CrPd5S in P4/mmm, no. 123
functional: r2SCAN
chromium 3d occupation number per atom: 4.8
centre of gravity of the occupied Cr 3d states with respect to the Fermi energy: -1.57 eV
palladium 4d occupation number per atom: 9.3
centre of gravity of the occupied Pd 4d states with respect to the Fermi energy: -3.02 eV
sulfur 3p occupation number per atom: 4.3
centre of gravity of the occupied S 3p states with respect to the Fermi energy: -6.25 eV

Cs2HgH2Br6 in C2/m
functional: r2SCAN+rVV10
cesium 5p occupation number per atom: 6.0
mean energy of the filled cesium 5p states measured from the valence band edge: -7.34 eV
mercury 5d occupation number per atom: 10
mean energy of the filled mercury 5d states measured from the valence band edge: -5.88 eV
hydrogen 1s occupation number per atom: 0.5
mean energy of the filled hydrogen 1s states measured from the valence band edge: -6.12 eV

Ir2PdSn4 in R-3m, no. 166
functional: r2SCAN
iridium 5d occupation number per atom: 8.2
centre of gravity of the occupied Ir 5d states with respect to the Fermi energy: -2.73 eV
palladium 4d occupation number per atom: 9.3
centre of gravity of the occupied Pd 4d states with respect to the Fermi energy: -3.31 eV
tin 5s occupation number per atom: 1.4
centre of gravity of the occupied Sn 5s states with respect to the Fermi energy: -7.65 eV

Ba3Zn2Ge3 in Cmcm, no. 63
functional: r2SCAN
barium 5p occupation number per atom: 6.0
centre of gravity of the occupied Ba 5p states with respect to the Fermi energy: -14.13 eV
zinc 3d occupation number per atom: 10
centre of gravity of the occupied Zn 3d states with respect to the Fermi energy: -7.60 eV
germanium 4s occupation number per atom: 1.7
centre of gravity of the occupied Ge 4s states with respect to the Fermi energy: -8.27 eV

Ti2Mo4Ge3C3 in C2/c
functional: r2SCAN
titanium 3d occupation number per atom: 2.9
centre of gravity of the occupied Ti 3d states with respect to the Fermi energy: -2.92 eV
molybdenum 4d occupation number per atom: 5.2
centre of gravity of the occupied Mo 4d states with respect to the Fermi energy: -3.58 eV
germanium 4s occupation number per atom: 1.4
centre of gravity of the occupied Ge 4s states with respect to the Fermi energy: -9.11 eV

Hf2V4Ga3N3 in C2/c
functional: r2SCAN
hafnium 5d occupation number per atom: 2.7
centre of gravity of the occupied Hf 5d states with respect to the Fermi energy: -3.43 eV
vanadium 3d occupation number per atom: 3.8
centre of gravity of the occupied V 3d states with respect to the Fermi energy: -2.30 eV
gallium 4s occupation number per atom: 1.0
centre of gravity of the occupied Ga 4s states with respect to the Fermi energy: -7.24 eV

Zn3AsICl2 in Pm, no. 6
functional: r2SCAN+rVV10
iodine 5p occupation number per atom: 5.5
mean energy of the filled iodine 5p states measured from the valence band edge: -3.03 eV
chlorine 3p occupation number per atom: 5.7
mean energy of the filled chlorine 3p states measured from the valence band edge: -4.12 eV

CaAg2P4O12 in P4/nbm, no. 125
functional: r2SCAN
silver 4d occupation number per atom: 9.9
mean energy of the filled silver 4d states measured from the valence band edge: -1.37 eV
phosphorus 3p occupation number per atom: 1.1
mean energy of the filled phosphorus 3p states measured from the valence band edge: -7.15 eV
oxygen 2p occupation number per atom: 5.0
mean energy of the filled oxygen 2p states measured from the valence band edge: -4.55 eV

ZrCoC in P-62m, no. 189
functional: r2SCAN
zirconium 4d occupation number per atom: 3.0
centre of gravity of the occupied Zr 4d states with respect to the Fermi energy: -3.52 eV
cobalt 3d occupation number per atom: 7.8
centre of gravity of the occupied Co 3d states with respect to the Fermi energy: -2.50 eV
carbon 2p occupation number per atom: 3.4
centre of gravity of the occupied C 2p states with respect to the Fermi energy: -4.14 eV

LaYAgIn in F-43m, no. 216
functional: r2SCAN
silver 4d occupation number per atom: 9.8
centre of gravity of the occupied Ag 4d states with respect to the Fermi energy: -4.97 eV
indium 5s occupation number per atom: 1.2
centre of gravity of the occupied In 5s states with respect to the Fermi energy: -5.58 eV
indium 5p occupation number per atom: 2.5
centre of gravity of the occupied In 5p states with respect to the Fermi energy: -1.54 eV

Rb2Ag2BaI6 in C2/m, no. 12
functional: r2SCAN+rVV10
iodine 5p occupation number per atom: 5.7
mean energy of the filled iodine 5p states measured from the valence band edge: -1.47 eV

ScHfNiRh in F-43m, no. 216
functional: r2SCAN
rhodium 4d occupation number per atom: 8.3
centre of gravity of the occupied Rh 4d states with respect to the Fermi energy: -3.30 eV

CaIrAl5 in P4/mmm, no. 123
functional: r2SCAN
iridium 5d occupation number per atom: 8.2
centre of gravity of the occupied Ir 5d states with respect to the Fermi energy: -3.60 eV
aluminum 3p occupation number per atom: 2.2
centre of gravity of the occupied Al 3p states with respect to the Fermi energy: -3.25 eV

CaLa4Zn5 in P4/mmm, no. 123
functional: r2SCAN
lanthanum 5d occupation number per atom: 2.7
centre of gravity of the occupied La 5d states with respect to the Fermi energy: -1.56 eV
lanthanum 4f occupation number per atom: 0.2
centre of gravity of the occupied La 4f states with respect to the Fermi energy: -0.94 eV
zinc 3d occupation number per atom: 10
centre of gravity of the occupied Zn 3d states with respect to the Fermi energy: -7.19 eV

Ba2AuZn3Ge4 in P-4m2, no. 115
functional: r2SCAN
barium 5p occupation number per atom: 6.0
centre of gravity of the occupied Ba 5p states with respect to the Fermi energy: -13.41 eV
gold 5d occupation number per atom: 9.7
centre of gravity of the occupied Au 5d states with respect to the Fermi energy: -4.77 eV
zinc 3d occupation number per atom: 10
centre of gravity of the occupied Zn 3d states with respect to the Fermi energy: -7.48 eV

Cs5CoO2Te in P4/mmm, no. 123
functional: r2SCAN+rVV10
cesium 5p occupation number per atom: 5.9
mean energy of the filled cesium 5p states measured from the valence band edge: -10.06 eV
cobalt 3d occupation number per atom: 7.5
mean energy of the filled cobalt 3d states measured from the valence band edge: -1.81 eV
oxygen 2p occupation number per atom: 5.3
mean energy of the filled oxygen 2p states measured from the valence band edge: -3.36 eV